{"compound": "monoclinic AuGeTeO6", "space_group": "#15", "method": "r²SCAN shifted to the HSE06 gap", "refractive index at 589 nm (along b)": 2.26, "refractive index at 589 nm (at 42° from c)": 2.31, "refractive index at 589 nm (at 45° from a)": 3.98}
{"compound": "triclinic C20H16N2O", "space_group": "#2", "method": "r²SCAN+rVV10 shifted to the HSE06 gap", "refractive index at 589 nm (at 48° from a)": 1.82, "refractive index at 589 nm (at 27° from b)": 1.93, "refractive index at 589 nm (at 48° from c)": 2.09}
{"compound": "NaCa2AsO", "space_group": "P4/mmm", "method": "r²SCAN shifted to the HSE06 gap", "refractive index at 589 nm (across c)": 2.71, "refractive index at 589 nm (along c)": 2.98}
{"compound": "triclinic BaLaNiNbO6", "space_group": "#1", "method": "r²SCAN+U shifted to the HSE06 gap", "refractive index at 589 nm (at 25° from b)": 2.21, "refractive index at 589 nm (at 8° from a)": 2.22, "refractive index at 589 nm (at 29° from c)": 2.24}
{"compound": "rhombohedral Ca2AcBiO6", "space_group": "#146", "method": "r²SCAN shifted to the HSE06 gap", "refractive index at 589 nm (across c)": 2.07, "refractive index at 589 nm (along c)": 2.03}
{"compound": "C12H16CaN12O16Rb2", "space_group": "C2/m", "method": "r²SCAN+rVV10 shifted to the HSE06 gap", "refractive index at 589 nm (at 25° from c)": 1.46, "refractive index at 589 nm (along b)": 1.76, "refractive index at 589 nm (at 34° from a)": 1.80}
{"compound": "hexagonal Eu3WO6(BO3)", "space_group": "#173", "method": "r²SCAN shifted to the HSE06 gap", "refractive index at 589 nm (across c)": 2.12, "refractive index at 589 nm (along c)": 2.14}
{"compound": "tetragonal Cs2ReBrCl5", "space_group": "#107", "method": "r²SCAN+rVV10 shifted to the HSE06 gap", "refractive index at 589 nm (across c)": 1.90, "refractive index at 589 nm (along c)": 1.94}
{"compound": "KPbRhO4", "space_group": "Imma", "method": "r²SCAN shifted to the HSE06 gap", "refractive index at 589 nm (along a)": 3.42, "refractive index at 589 nm (along b)": 3.36, "refractive index at 589 nm (along c)": 4.07}
{"compound": "Na2CdPd2O6", "space_group": "C2/m", "method": "r²SCAN shifted to the HSE06 gap", "refractive index at 589 nm (perpendicular to the ab plane)": 2.30, "refractive index at 589 nm (along b)": 2.73, "refractive index at 589 nm (along a)": 2.76}
{"compound": "monoclinic Cs6Au2H3Cl", "space_group": "#12", "method": "r²SCAN+rVV10 shifted to the HSE06 gap", "refractive index at 589 nm (at 8° from c)": 2.16, "refractive index at 589 nm (nearly perpendicular to the bc plane)": 2.43, "refractive index at 589 nm (along b)": 3.40}
{"compound": "Mg5TeSe4", "space_group": "I-4m2", "method": "r²SCAN+rVV10 shifted to the HSE06 gap", "refractive index at 589 nm (across c)": 2.23, "refractive index at 589 nm (along c)": 2.24}
{"compound": "C17H13NO5", "space_group": "P-1", "method": "r²SCAN+rVV10 shifted to the HSE06 gap", "refractive index at 589 nm (at 24° from b)": 1.55, "refractive index at 589 nm (at 8° from a)": 1.97, "refractive index at 589 nm (at 32° from c)": 2.83}
{"compound": "orthorhombic CdGaON", "space_group": "#29", "method": "r²SCAN shifted to the HSE06 gap", "refractive index at 589 nm (along a)": 2.39, "refractive index at 589 nm (along b)": 2.56, "refractive index at 589 nm (along c)": 2.37}
{"compound": "orthorhombic BaSrMgP2", "space_group": "#36", "method": "r²SCAN+rVV10 shifted to the HSE06 gap", "refractive index at 589 nm (along a)": 3.09, "refractive index at 589 nm (along b)": 3.13, "refractive index at 589 nm (along c)": 3.14}
{"compound": "tetragonal Tl2ReBr2Cl4", "space_group": "#139", "method": "r²SCAN+rVV10 shifted to the HSE06 gap", "refractive index at 589 nm (across c)": 2.24, "refractive index at 589 nm (along c)": 2.29}
{"compound": "(H3O)BF4", "space_group": "P-1", "method": "r²SCAN+rVV10 shifted to the HSE06 gap", "refractive index at 589 nm (at 44° from b)": 1.35, "refractive index at 589 nm (at 37° from a)": 1.38, "refractive index at 589 nm (at 13° from c)": 1.39}
{"compound": "U2SnS6", "space_group": "C2/m", "method": "r²SCAN+rVV10 shifted to the HSE06 gap", "refractive index at 589 nm (nearly perpendicular to the ab plane)": 2.84, "refractive index at 589 nm (along b)": 2.97, "refractive index at 589 nm (at 5° from a)": 2.91}
{"compound": "Ba3BiAs", "space_group": "P21/c", "method": "r²SCAN+rVV10 shifted to the HSE06 gap", "refractive index at 589 nm (along b)": 3.39, "refractive index at 589 nm (at 31° from a)": 3.47, "refractive index at 589 nm (at 21° from c)": 3.47}
{"compound": "triclinic Ag9Ge2O8(NO3)", "space_group": "#1", "method": "r²SCAN shifted to the HSE06 gap", "refractive index at 589 nm (at 30° from c)": 2.32, "refractive index at 589 nm (at 32° from b)": 2.39, "refractive index at 589 nm (at 32° from a)": 2.51}
{"compound": "trigonal RuVCl6", "space_group": "#157", "method": "r²SCAN+U+rVV10 shifted to the HSE06 gap", "refractive index at 589 nm (across c)": 2.14, "refractive index at 589 nm (along c)": 3.61}
{"compound": "monoclinic NaSrBiO3", "space_group": "#11", "method": "r²SCAN shifted to the HSE06 gap", "refractive index at 589 nm (at 21° from c)": 2.12, "refractive index at 589 nm (at 26° from a)": 2.20, "refractive index at 589 nm (along b)": 2.24}
{"compound": "PbCl2-type BaBrCl", "space_group": "#62", "method": "r²SCAN+rVV10 shifted to the HSE06 gap", "refractive index at 589 nm (along a)": 1.83, "refractive index at 589 nm (along b)": 1.83, "refractive index at 589 nm (along c)": 1.84}
{"compound": "monoclinic Rb6Pd2O5", "space_group": "#8", "method": "r²SCAN shifted to the HSE06 gap", "refractive index at 589 nm (at 42° from a)": 3.03, "refractive index at 589 nm (at 42° from c)": 1.80, "refractive index at 589 nm (along b)": 2.11}
{"compound": "rhombohedral Tl2Pb(SeO4)2", "space_group": "#166", "method": "r²SCAN+rVV10 shifted to the HSE06 gap", "refractive index at 589 nm (across c)": 2.06, "refractive index at 589 nm (along c)": 2.10}
{"compound": "monoclinic BiAlGeO5", "space_group": "#15", "method": "r²SCAN shifted to the HSE06 gap with spin–orbit coupling", "refractive index at 589 nm (at 21° from a)": 2.13, "refractive index at 589 nm (at 44° from c)": 2.19, "refractive index at 589 nm (along b)": 2.19}
{"compound": "monoclinic Tl2Pb2Te3", "space_group": "#12", "method": "r²SCAN shifted to the HSE06 gap with spin–orbit coupling", "refractive index at 589 nm (at 30° from a)": 4.82, "refractive index at 589 nm (at 31° from c)": 4.15, "refractive index at 589 nm (along b)": 5.06}
{"compound": "orthorhombic Rb3TiF8", "space_group": "#63", "method": "r²SCAN shifted to the HSE06 gap", "refractive index at 589 nm (along a)": 1.44, "refractive index at 589 nm (along b)": 1.55, "refractive index at 589 nm (along c)": 1.44}
{"compound": "orthorhombic Ag5VS4F2", "space_group": "#38", "method": "r²SCAN shifted to the HSE06 gap", "refractive index at 589 nm (along a)": 2.82, "refractive index at 589 nm (along b)": 2.71, "refractive index at 589 nm (along c)": 3.00}
{"compound": "monoclinic Na2LaAcS4", "space_group": "#10", "method": "r²SCAN+rVV10 shifted to the HSE06 gap", "refractive index at 589 nm (perpendicular to the bc plane)": 2.22, "refractive index at 589 nm (along b)": 2.34, "refractive index at 589 nm (along c)": 2.34}
{"compound": "monoclinic C5H6O2S3Se", "space_group": "#14", "method": "r²SCAN+rVV10 shifted to the HSE06 gap", "refractive index at 589 nm (along b)": 2.03, "refractive index at 589 nm (at 35° from a)": 2.04, "refractive index at 589 nm (at 44° from c)": 2.27}
{"compound": "orthorhombic Li3MnO4", "space_group": "#31", "method": "r²SCAN+U shifted to the HSE06 gap", "refractive index at 589 nm (along a)": 1.96, "refractive index at 589 nm (along b)": 1.98, "refractive index at 589 nm (along c)": 1.96}